Yb3Ga2As2S2 (space group R-3m, No. 166) was studied in r2SCAN, where its magnetic moment per formula unit equals 0.00 μB.
Within rev-vdW-DF2, BiTe2 (space group R-3m) is found to have a net magnetisation per formula unit of 0.00 μB.